Computed values

When a two-dimensional (2D) nanosheet of ordered SnS0.5Se0.5 in Pmc21 (1 layer) is calculated with rev-vdW-DF2, the energy of cleavage is 0.5 J/m².

When a two-dimensional (2D) nanosheet of 4H-tin disulfide (3 layers) is calculated with PBE+D3(BJ), the energy of cleavage is 0.3 J/m².

We ran LDA on a sheet of ZrTiTe4 in P2/m (1 layer) and found that its energy of cleavage is 0.4 J/m².

When a two-dimensional (2D) nanosheet of 1T-tin diselenide in P-3m1 (4 layers) is calculated with LDA, the energy of cleavage is 0.2 J/m².

When a two-dimensional (2D) nanosheet of BiSbTe3 in Cm (2 layers) is calculated with PBE+D3(BJ), the energy of cleavage is 0.5 J/m².

When a two-dimensional (2D) nanosheet of ordered W0.5Mo0.5S0.5Se1.5 in Pmn21 (2 layers) is calculated with PBE+D3(BJ), the energy of cleavage is 0.6 J/m².

When a two-dimensional (2D) nanosheet of niobium disulfide in P-3m1 (4 layers) is calculated with PBE+D3(BJ), the energy of cleavage is 0.6 J/m².

When a sheet of In2SeS in P63mc (2 layers) is calculated with PBE+D3(BJ), the energy of cleavage is 0.3 J/m².

We ran PBE+D3(BJ) on a sheet of HfSnS4 in C2/m (1 layer) and found that its energy of cleavage is 0.3 J/m².

When a sheet of MoAsBr in R3m (2 layers) is calculated with PET-MAD-S 1.6+D3(BJ) (machine-learned potential), the energy of cleavage is 0.6 J/m².

When a sheet of TaMoS4 in Pm (1 layer) is calculated with PBE+D3(BJ), the energy of cleavage is 0.6 J/m².

We ran LDA on a two-dimensional (2D) nanosheet of Bi2MnS2Te2 in R3m (1 layer) and found that its energy of cleavage is 0.4 J/m².

When a sheet of BN in P-6m2 (1 layer) is calculated with r2SCAN+rVV10, the energy of cleavage is 0.4 J/m².

We ran LDA on a sheet of 1T-HfSe2 in P-3m1 (4 layers) and found that its energy of cleavage is 0.2 J/m².

We ran PBE+D3(BJ) on a sheet of SbVSe4 in P2/m (1 layer) and found that its energy of cleavage is 0.5 J/m².

We ran CHGNet 0.3.0+D3(BJ) (machine-learned potential) on a two-dimensional (2D) nanosheet of zinc tungstate in C2/c (2 layers) and found that its energy of cleavage is 0.4 J/m².

We ran PET-OMAD-S+D3(BJ) (machine-learned potential) on a two-dimensional (2D) nanosheet of I-copper tungsten sulfide in I-42m (1 layer) and found that its energy of cleavage is 0.6 J/m².

We ran PBE+D3(BJ) on a two-dimensional (2D) nanosheet of tungsten disulfide in P63/mmc (1 layer) and found that its energy of cleavage is 0.6 J/m².

When a two-dimensional (2D) nanosheet of AlInS3 in Cm (1 layer) is calculated with PET-OMat-S+D3(BJ) (machine-learned potential), the energy of cleavage is 0.3 J/m².

When a two-dimensional (2D) nanosheet of ordered In0.5Ga0.5S0.5Se0.5 in P3m1 (4 layers) is calculated with PET-OMAD-S+D3(BJ) (machine-learned potential), the energy of cleavage is 0.4 J/m².

When a two-dimensional (2D) nanosheet of bulk Janus 3R-MoSSe (2 layers) is calculated with PBE+D3(BJ), the energy of cleavage is 0.6 J/m².

When a two-dimensional (2D) nanosheet of ordered GaSe0.5S0.5 in R3m (1 layer) is calculated with PET-OMAD-S+D3(BJ) (machine-learned potential), the energy of cleavage is 0.5 J/m².

When a two-dimensional (2D) nanosheet of PbBrI in P3m1 (1 layer) is calculated with LDA, the energy of cleavage is 0.1 J/m².

When a two-dimensional (2D) nanosheet of rhombohedral molybdenum disulfide (1 layer) is calculated with PET-OMat-S+D3(BJ) (machine-learned potential), the energy of cleavage is 0.5 J/m².